According to PBEsol+DMFT, RuCo₃Pt₂Ni₂ in P4̄m2 (at 4 GPa) has an electronic specific heat coefficient of 129.12 mJ/(mol K²). At the PBEsol+DMFT level, VNi5 in F-43m shows an electronic specific heat coefficient of 18.306 mJ/(mol K²). According to PBEsol+DMFT, Y₂TiFe₃Ge₄ in C222 (on the lattice of Y2MnFe3Ge4) has an electronic specific heat coefficient of 79.16 mJ/(mol K²). According to PBEsol+DMFT, the (110) surface of Nb2CN in Cmc21 (4.1 Å film) has an electronic specific heat coefficient of 5.780 mJ/(mol K²). According to PBEsol+DMFT, VCu₂ in Immm has an electronic specific heat coefficient of 8.925 mJ/(mol K²). According to PBEsol+DMFT, NbCoP in P6̄2m has an electronic specific heat coefficient of 5.898 mJ/(mol K²). According to PBEsol+DMFT, Ba₂CoIr₃As₄ in C222 has an electronic specific heat coefficient of 26.34 mJ/(mol K²). At the PBEsol+DMFT level, TiTa₂Si₆ in C222 shows an electronic specific heat coefficient of 4.995 mJ/(mol K²). According to PBEsol+DMFT, Co₅Si in Cmmm has an electronic specific heat coefficient of 46.380 mJ/(mol K²). At the PBEsol+DMFT level, Ni₂SnSb in Amm2 shows an electronic specific heat coefficient of 5.148 mJ/(mol K²). According to PBEsol+DMFT, TiPt₅P in P4/mmm has an electronic specific heat coefficient of 10.962 mJ/(mol K²). According to PBEsol+DMFT, VMoS₂Se₂ in R3m has an electronic specific heat coefficient of 13.974 mJ/(mol K²).